Simulation summary

Formula & Space group & Case & Functional & Remark & Result \\
\hline
CsNa3Pb4Cl12 & Im-3 & - & r2SCAN+rVV10 & - & average volume of cesium atoms by Bader partitioning 38.8 Å³; average volume of sodium atoms by Bader partitioning 10.6 Å³; average volume of lead atoms by Bader partitioning 23.7 Å³; average volume of chlorine atoms by Bader partitioning 35.8 Å³ \\
MoV2S6 & R-3 & - & rVV10 & - & calculated electronic band gap 0.00 eV \\
Ca$_{4}$CoSn$_{8}$ & Pmm2, no. 25 & - & r2SCAN meta-GGA & - & absorption cross section per unit volume of a small sphere in water from 400 to 700 nm 19 μm²/μm³; absorption cross section per unit volume of a small sphere in water from 700 to 1350 nm 3.9 μm²/μm³ \\
NaCl-type DyS & - & - & anisotropic Eliashberg theory in r2SCAN & - & r2SCAN superconducting critical temperature from the anisotropic Eliashberg equations 3.8 K \\
Cr3Si-type Nb$_{3}$Rh & - & +1.5% biaxial strain in the (001) plane, other dimensions held & r2SCAN+SOC & - & density of states within about 0.2 eV of the Fermi energy 0.655 states/eV per atom; elastic strain energy 11.85 meV atom⁻¹; mean in-plane stress σ$_{∥}$ (positive = tensile) 7.189 GPa \\
rock-salt SrTe & - & pair of cation and anion vacancies (Schottky defect) & HSE06 hybrid DFT & not checked against measurements & formation energy for non-interacting defects with full formal charges 4.58 eV \\
Y$_{2}$ZrS$_{5}$ & Pnma, no. 62 & - & r2SCAN meta-GGA & - & highest infrared-active longitudinal optical mode frequency 368 cm⁻¹ \\
amorphous silicon aluminum zirconium oxynitride (Si$_{0.56}$Al$_{0.37}$Zr$_{0.07}$O$_{1.656}$N$_{0.106}$) & - & - & r2SCAN+rVV10 & a learned potential made the glass & c$_{v}$ (harmonic, 100 K) 0.234 J/(g K); c$_{v}$ (harmonic, 150 K) 0.384 J/(g K); c$_{v}$ (harmonic, 200 K) 0.513 J/(g K); c$_{v}$ (harmonic, 250 K) 0.620 J/(g K); c$_{v}$ (harmonic, 300 K) 0.709 J/(g K); c$_{v}$ (harmonic, 400 K) 0.838 J/(g K) \\
orthorhombic Ca$_{2}$Sn & - & - & r2SCAN meta-GGA & - & magnetic moment 0.00 Bohr magnetons per atom \\
C$_{18}$H$_{20}$CdN$_{6}$O$_{8}$ & P$\bar{1}$, no. 2 & - & r2SCAN+rVV10 & - & average partial charge on cadmium by Bader partitioning 1.39 e; average partial charge on carbon by Bader partitioning 0.45 e; average partial charge on oxygen by Bader partitioning -1.27 e; average partial charge on nitrogen by Bader partitioning -0.99 e; average partial charge on hydrogen by Bader partitioning 0.33 e \\
Cu$_{4}$CdZnSn$_{2}$S$_{8}$ & P$\bar{4}$2m, no. 111 & - & r2SCAN meta-GGA & - & average partial charge on copper by Bader partitioning 0.54 e; average partial charge on cadmium by Bader partitioning 0.91 e; average partial charge on zinc by Bader partitioning 0.95 e; average partial charge on tin by Bader partitioning 1.52 e; average partial charge on sulfur by Bader partitioning -0.88 e \\
Ca$_{2}$Pt$_{3}$AuGe$_{4}$ & P$\bar{4}$m2, no. 115 & - & r2SCAN meta-GGA & - & shortest Pt–Ge distance 2.45 Å; shortest Au–Ge distance 2.57 Å; shortest Ca–Ge distance 3.31 Å \\
LiK2BiCl6 & R3 & - & rMS-RPBEl & - & calculated electronic band gap 4.08 eV \\
Hf$_{2}$ZrO$_{3}$ & P$\bar{6}$2m, no. 189 & - & r2SCAN meta-GGA & - & volume 12.6 Å3/atom \\
HfMoAl & Pnma & - & r2SCAN meta-GGA & - & DOS(E$_{F}$) 0.50 per eV per atom \\
Pu$_{2}$Cu$_{17}$ & R$\bar{3}$m, no. 166 & - & r2SCAN, from the optical spectrum & - & free-carrier plasma energy 3.41 eV \\